crystal & symmetry & functional & volume [A^3/atom] \\
\hline
Cd$_2$ZnPuO$_6$ & R3 & r²SCAN & 13 \\
RbKSn$_2$Sb$_2$ & P4mm & r²SCAN & 39 \\